First-principles data

Within r2SCAN with HSE06 band edges, O_i in CaMgP2O7 (calcium magnesium diphosphate) [P-1, triclinic] is found to have a transition level above valence band (-1/-2) of 3.04 eV and a transition level below conduction band (-1/-2) of 4.17 eV.
Ag_i in Ag3NSeO3 [R3c, rhombohedral] was studied in hybrid DFT (HSE06), where its transition level above valence band (+1/0) equals 1.77 eV and its transition level below conduction band (+1/0) equals 0.08 eV.